DFT results

## Li4NCl in R-3m
r2SCAN shifted to the HSE06 gap results
absorption threshold for vertical transitions at α = 1 μm⁻¹: 3.08 eV
calculated absorption threshold measured from the band-gap energy: 0.25 eV
absorption threshold for vertical transitions at α = 10 μm⁻¹: 3.83 eV
absorption coefficient at 589 nm from direct transitions: 0.00 per μm
theoretical maximum power conversion efficiency of a 0.5 μm thick solar cell from direct absorption: 3.2 %

## Pb3O2(OH)Cl in Pmc2_1
r2SCAN+rVV10 shifted to the HSE06 gap results
absorption threshold for vertical transitions at α = 1 μm⁻¹: 3.16 eV
calculated absorption threshold measured from the band-gap energy: 0.11 eV
absorption threshold for vertical transitions at α = 10 μm⁻¹: 4.02 eV
absorption coefficient at 589 nm from direct transitions: 0.00 per μm
theoretical maximum power conversion efficiency of a 0.5 μm thick solar cell from direct absorption: 3.0 %

## Na2MgB4N4H20 in I4_1/a
r2SCAN shifted to the HSE06 gap results
absorption threshold for vertical transitions at α = 1 μm⁻¹: 6.86 eV
calculated absorption threshold measured from the band-gap energy: 0.33 eV
absorption threshold for vertical transitions at α = 10 μm⁻¹: 7.46 eV
absorption coefficient at 589 nm from direct transitions: 0.00 per μm
theoretical maximum power conversion efficiency of a 0.5 μm thick solar cell from direct absorption: 0.0 %

## Li2C2O4 in P2_1/c
r2SCAN shifted to the HSE06 gap results
absorption threshold for vertical transitions at α = 1 μm⁻¹: 5.61 eV
calculated absorption threshold measured from the band-gap energy: 0.27 eV
absorption threshold for vertical transitions at α = 10 μm⁻¹: 6.06 eV
absorption coefficient at 589 nm from direct transitions: 0.00 per μm
theoretical maximum power conversion efficiency of a 0.5 μm thick solar cell from direct absorption: 0.0 %

## Na2Sr3Br8 in C2/m
r2SCAN+rVV10 shifted to the HSE06 gap results
absorption threshold for vertical transitions at α = 1 μm⁻¹: 5.66 eV
calculated absorption threshold measured from the band-gap energy: 0.11 eV
absorption threshold for vertical transitions at α = 10 μm⁻¹: 6.38 eV
absorption coefficient at 589 nm from direct transitions: 0.00 per μm
theoretical maximum power conversion efficiency of a 0.5 μm thick solar cell from direct absorption: 0.0 %

## Zn4MnS5 in P3m1
r2SCAN shifted to the HSE06 gap results
absorption threshold for vertical transitions at α = 1 μm⁻¹: 3.56 eV
calculated absorption threshold measured from the band-gap energy: 0.48 eV
absorption threshold for vertical transitions at α = 10 μm⁻¹: 3.91 eV
absorption coefficient at 589 nm from direct transitions: 0.00 per μm
theoretical maximum power conversion efficiency of a 0.5 μm thick solar cell from direct absorption: 1.5 %

## CsNa2BO3 in Pmmn
r2SCAN shifted to the HSE06 gap results
absorption threshold for vertical transitions at α = 1 μm⁻¹: 6.15 eV
calculated absorption threshold measured from the band-gap energy: 0.95 eV
absorption threshold for vertical transitions at α = 10 μm⁻¹: 7.18 eV
absorption coefficient at 589 nm from direct transitions: 0.00 per μm
theoretical maximum power conversion efficiency of a 0.5 μm thick solar cell from direct absorption: 0.0 %

## PbMgCdF6 in P-31c
r2SCAN shifted to the HSE06 gap results
absorption threshold for vertical transitions at α = 1 μm⁻¹: 5.87 eV
calculated absorption threshold measured from the band-gap energy: 0.24 eV
absorption threshold for vertical transitions at α = 10 μm⁻¹: 6.32 eV
absorption coefficient at 589 nm from direct transitions: 0.00 per μm
theoretical maximum power conversion efficiency of a 0.5 μm thick solar cell from direct absorption: 0.0 %